First-principles data

1. PbKPSe4 (P21/m, No. 11): r2SCAN+rVV10 energy above the ground-state hull 0.0 meV atom⁻¹, E_coh 3.29 eV per atom, mass density 4.91 g cm⁻³, ΔE_f with SOC -0.627 eV per atom
2. MnP-type PtGe (Pnma): r2SCAN first-neighbor distance r(Pt–Ge) 2.48 Å
3. α-HgS, +1.5% [0001]/[1-100] shear strain: SevenNet-l3i5+D3(BJ) (machine-learned potential) softest optical mode frequency at q = 0 (negative if unstable) 34.82 cm⁻¹
4. VWMo intermetallic (C2/m, No. 12): r2SCAN resistivity × MFP, worst axis 8.84 ×10⁻¹⁶ Ω m²
5. Ba2As2Se5 (P21): r2SCAN+rVV10 stiffness matrix element C11 46.7 GPa, stiffness matrix element C12 20.1 GPa, stiffness matrix element C13 25.4 GPa, stiffness matrix element C22 52.3 GPa, stiffness matrix element C23 18.5 GPa, stiffness matrix element C33 41.6 GPa
6. Ba4SrAu (P21/m): r2SCAN net spin moment 0.12 μB per atom
7. LaY3Se4 (lanthanum yttrium selenide) (Pm-3m, No. 221): r2SCAN+rVV10 plasma frequency 5.88 eV, root-mean-square Fermi velocity 7.77 ×10⁵ m/s, bulk resistivity × electron mean free path 11.8 ×10⁻¹⁶ Ω m²
8. Rb3MoF6 (rubidium molybdenum fluoride) (P21/c, No. 14): r2SCAN+U average Bader charge of Rb 0.91 e, average Bader charge of Mo 2.15 e, average Bader charge of F -0.81 e
9. K2NaRhF6 (Fm-3m): r2SCAN B_0 52 GPa
10. WRh5Zn4 (P4/mmm): r2SCAN electronic DOS at the Fermi energy 0.52 per eV per atom
11. Li4WO5 (lithium tungsten oxide) (I4, No. 79): r2SCAN net spin moment 0.00 μB per atom
12. m-ZrO2, magnesium at the zirconium position (Mg(Zr)): HSE06 charge-state transition level (0/2-) referenced to the VBM 1.37 eV, charge-state transition level (0/2-) under the CBM 3.89 eV
13. AgAlTe2 (I-42d), +3% biaxial strain in the (100) plane: r2SCAN-L conduction-band effective mass 0.14 mₑ
14. Ca2NiAg (C2/m): r2SCAN heat of formation -0.21 eV per atom
15. Mo4Al3Pt intermetallic (Cmm2, No. 35): r2SCAN volume 15.2 Å^3/atom
16. Fe2AuBr8 (iron gold bromide) (C2/m, No. 12): r2SCAN+U+rVV10 magnitude of the Fe spin magnetic moment with spin-orbit coupling 3.82 μ_B, magnitude of the Au spin magnetic moment with spin-orbit coupling 0.28 μ_B
17. BaBi2O6 (barium bismuth oxide) (P-31m, No. 162), (10-11)-oriented surface: r2SCAN+rVV10 surface energy per unit area 0.83 J/m²
18. Mo (110) with a NiAl (110) overlayer: r2SCAN+rVV10 ideal work of separation 4.20 J/m², shortest nearest-neighbor distance across the interface 2.59 Å, ΔΦ (NiAl relative to Mo) 0.09 eV
19. TiRhNi2 intermetallic (I4/mmm, No. 139), same cell size and shape as TiRhCu2: PBEsol density of states within about 0.2 eV of the Fermi energy 1.066 states/eV per atom, mean magnitude of the group velocity on the Fermi surface 1.922 10⁵ m/s, electron spin polarization in an energy window around E_F -35.22 %, largest local magnetic moment (spin contribution) 0.421 μ_B
20. Na2Ni3P2O10H2 (C2/m, No. 12): r2SCAN+U and HSE06 highest polar LO phonon frequency 3541 cm⁻¹
21. Sc4O (scandium oxide) (Cmce, No. 64), (001)-oriented surface, terminated by Sc over 2 Sc: r2SCAN work function 3.76 eV
22. InNbO4 (P2/c), (11-1) surface: r2SCAN surface energy per unit area 0.99 J/m²
23. 1T-RhTe2: r2SCAN+rVV10 shear modulus G 21.2 GPa, Young's modulus E 56.7 GPa, transverse contraction ratio 0.34, mass density 8.26 g cm⁻³, hydrostatic bulk modulus 55.0 GPa, A^U 1.6 [expt.: density = 8.26 g/cm³ (X-ray density)]
24. Sr2NbN3 (strontium niobium nitride) (C2/c, No. 15), evaluated at temperature T = 600 K: r2SCAN wavenumber below which modes carry 50% of the heat in a polycrystal with 100 nm grains 58 cm⁻¹, wavenumber below which modes carry 90% of the heat in a polycrystal with 100 nm grains 313 cm⁻¹